First-principles data

Calculations on Ga$_{3}$AlSe$_{4}$F$_{4}$ (P3m1, No. 156) with rVV10 yield a lowest optical phonon at the zone centre (negative if imaginary) of 56.84 cm⁻¹.

Calculations on Al$_{3}$Ga$_{2}$P$_{2}$Sb$_{3}$ (R3m, No. 160) (pressure: 6 GPa) with GGA-PBEsol yield a volume of 23 Å³/atom.

With r²SCAN, we obtain for EuNa$_{4}$Ge$_{2}$S$_{6}$ (C2, No. 5) a mean Bader basin volume (Na) of 9.6 Å³, a mean Bader basin volume (Eu) of 20.9 Å³, a mean Bader basin volume (Ge) of 14.5 Å³ and a mean Bader basin volume (S) of 34.6 Å³.

With r²SCAN, we obtain for Ba2AgSn6 (P-3m1) a unscreened plasma energy of free electrons of 4.32 eV, a least unscreened plasma energy over polarisations of 2.81 eV, a lowest plasmon of 11.28 eV, a plasmonic quality −ε1/ε2 at 633 nm of 0.19, a sunlight absorbed by an opaque piece of 36 % and a daylight through a 10 nm film of 23 %.

With r²SCAN, we obtain for Sc migration by the vacancy mechanism in Ga2O3 (β-phase, on Ga's site, paired with a vacancy of Ga, charge -3) (remark: r2SCAN's barrier changed by -0.47 eV from the smaller supercell to the larger, so it may not be converged in the cell's size; this method missed its lab check) a migration barrier (along [0 1 0]) of 1.84 eV.

With r²SCAN+rVV10 shifted to the HSE06 gap, we obtain for ZnBa$_{2}$SbN (P2$_{1}$/m, No. 11) a calculated onset above band gap of 0.53 eV, an onset of direct absorption at 10 per μm of 2.00 eV, a direct absorption at 589 nm of 18 per μm and an efficiency of an ideal solar cell 0.5 μm thick by direct absorption of 18.9 %.

Calculations on O substituting for S (O$_{\mathrm{S}}$) in TlGeS$_{2}$ (Pnma, No. 62) (defect on 8d at 0.16, 0.5, 0.65, under the growth conditions where it forms most easily) with r²SCAN+rVV10 with HSE06 band edges (remark: further charges may be stable) yield a formation energy with Fermi level in mid gap of 0.44 eV.

With r²SCAN+U, we obtain for FeCeO$_{3}$ orthoferrite an electrons per atom (filled shells, O 2p) of 5.0 and a band centre from the valence band top (filled shells, O 2p) of -4.46 eV.

Calculations on BiInNaCs (R3m, No. 160) with HSEsol yield a calculated band gap of 0.6 eV.

With r²SCAN+rVV10, we obtain for Bi$_{2}$AuAs (R3m, No. 160) an interband ε2 (0.5 eV) of 107, an interband ε2 (0.75 eV) of 120, an interband ε2 (1 eV) of 92, an interband ε2 (1.25 eV) of 63, an interband ε2 (1.5 eV) of 43 and an interband ε2 (2 eV) of 28.

Calculations on a (11-21) slab of TlPdEr (P-62m, No. 189) (outermost layer 2 Pd, subsurface 2 Er) with r²SCAN yield a work function of 3.6 eV.

Calculations on TlAgS (Pnma) with r²SCAN shifted to the HSE06 gap yield a refractive index at long wavelengths of 3.11, an electronic permittivity of 9.66, a refractive index at 589 nm of 3.48, a birefringence at long wavelengths of 0.211, a birefringence at 589 nm of 0.313 and an onset of direct absorption at 1 per μm of 1.32 eV.